compound, symmetry, system, method, remark, result
monoclinic MoAl3, C2/m, -, HSE06 + SOC, -, "undoped Seebeck coefficient (best conducting, 300 K) -180 μV/K; undoped Seebeck coefficient (best conducting, 600 K) -134 μV/K; undoped Seebeck coefficient (best conducting, 900 K) -130 μV/K; undoped Seebeck coefficient (second, 300 K) -159 μV/K; undoped Seebeck coefficient (second, 600 K) -142 μV/K; undoped Seebeck coefficient (second, 900 K) -152 μV/K"
trigonal RbMgBiCl6, P312, under an applied pressure of 3 GPa, r²SCAN, -, volume 28 Å³/atom
Bi12TiO20, I23, on the r2SCAN structure, HISS, -, theoretical least direct gap 4.47 eV
Ta2RhAu, P4mm, -, r²SCAN, -, volume 17 Å³/atom
tetragonal HgSnBi2, P4/mmm, -, r2SCAN+rVV10, -, formation energy 0.2 eV/atom
tetragonal Hf2RhSi2, P4/mbm, -, r²SCAN, "metallic, and in good metals electrons carry most of the heat", bulk over shear modulus 1.61; longitudinal sound speed 5.64 km/s; transverse sound speed 3.29 km/s; mean sound speed 3.65 km/s; Debye temperature 430 K; minimum lattice thermal conductivity 1.1 W/(m K)
CaNiN, P42/mmc, -, PBEsol with the coupling to phonons, -, Sommerfeld coefficient γ 3.28 mJ/(mol K²)
Sr2MnRh2, Immm, -, r²SCAN, -, theoretical band gap 0.0 eV
Fe82Co6B12 glass (at.%), -, -, r²SCAN, a learned potential made the glass; this method failed its lab check, vibrational thermal conductivity at 300 K 1 W/(m K)
tetragonal TiZn, P4/mmm, "(101) surface plane, 18.0 Å slab", MS-B86bl, -, density of states within about 0.2 eV of the Fermi level 1.143 states/eV per atom
Ca3Au/SiGe (001) stack, -, -, r2SCAN with HSE06 band edges, this method failed its lab check, electron barrier 0.24 eV; hole barrier 0.80 eV
tetragonal HfPd2Au, P4/mmm, -, r²SCAN, -, mean interband ε2 from 800 to 2500 nm 13
Ca3Sn5, Cmcm, -, r²SCAN, -, "electrons per atom (filled shells, Sn 5s) 1.6; band centre from the Fermi level (filled shells, Sn 5s) -7.10 eV; electrons per atom (filled shells, Sn 5p) 3.1; band centre from the Fermi level (filled shells, Sn 5p) -2.58 eV"
tetragonal EuNiZnAl2, I4mm, -, PBEsol, -, lowest optical phonon at the zone centre (negative if imaginary) 107.5 cm⁻¹
monoclinic TeSeI2, Cm, -, r2SCAN + SOC, -, r2SCAN gap with the coupling 0.19 eV
tetragonal Y5Te4S, I4/mmm, -, r2SCAN+rVV10, -, "electrons per atom (filled shells, Y 4d) 2.2; band centre from the Fermi level (filled shells, Y 4d) -3.18 eV; electrons per atom (filled shells, Te 5s) 1.6; band centre from the Fermi level (filled shells, Te 5s) -12.59 eV; electrons per atom (filled shells, Te 5p) 4.5; band centre from the Fermi level (filled shells, Te 5p) -4.26 eV"